crystal  symmetry  theory  result
orthorhombic cobalt palladium zirconium silicide CoPdZrSi2  #22  PET-OMat-S (machine-learned potential)  unit cell volume (60 atoms) 886.7 Å³; volume per atom 14.78 Å³
trigonal mercury vanadium chloride HgVCl2  #164  r2SCAN+U+rVV10  cell volume V (4 atoms) 98.36 Å³; volume per atom 24.59 Å³
orthorhombic strontium nickel lead oxide SrNi2PbO6  #38  PBE+U  volume of the conventional unit cell 236.4 Å³; number of formula units Z 2; volume per atom 11.82 Å³
triclinic W3Te4S2  #1  rVV10  cell volume (Z = 1) 219.4 Å³
orthorhombic potassium copper vanadium sulfide K2CuVS4  #70  PBE  volume of the unit cell 1654 Å³; number of formula units Z 8
SrHgSn  P63mc  r2SCAN  unit-cell volume 175.6 Å³; number of atoms in the cell 6; volume per atom 29.26 Å³
Pb2WO5  C2/m  r2SCAN  unit cell volume (Z = 4) 564.7 Å³; volume per atom 17.65 Å³
tetragonal GaAlBi2 intermetallic  #115  PET-OMAD-S (machine-learned potential)  cell volume 127.6 Å³; number of formula units Z 1
cubic zirconium boride ZrB6  #221  r2SCAN  unit cell volume 67.06 Å³; number of atoms in the cell 7
MnCu12Ga3  P4/mmm  r2SCAN  unit cell volume (16 atoms) 195.2 Å³; volume per atom 12.20 Å³
zinc-blende magnesium monosulfide  -  revPBE  cell volume (8 atoms) 189.4 Å³
cubic anhydrous beryllium sulfate  #218  r2SCAN  cell volume V 522.7 Å³; number of atoms in the cell 36; volume per atom 14.52 Å³
Sc2In3AlN6  C2/m  r2SCAN  conventional cell volume 277.9 Å³; number of formula units Z 2
tetragonal titanium oxide Ti4O5  #87  PBEsol  unit cell volume (Z = 2) 177.2 Å³
LaYPtAg  F-43m  r2SCAN  volume of the conventional unit cell (16 atoms) 385.6 Å³
tetragonal WMo5Al2 intermetallic  #115  SOGGA11  volume of the conventional unit cell 121.7 Å³; number of formula units Z 1